orthorhombic BaBF5 (Pmn2_1) / r2SCAN / switching barrier upper bound: 196 meV/atom / polar well depth upper bound: 196 meV/atom / ideal switching field upper bound: 126 MV/cm / non-polar reference's energy above the crystal: 196 meV/atom
orthorhombic Ag2GeS3 (Cmc2_1) / r2SCAN / switching barrier upper bound: 127 meV/atom / polar well depth upper bound: 127 meV/atom / non-polar reference's energy above the crystal: 127 meV/atom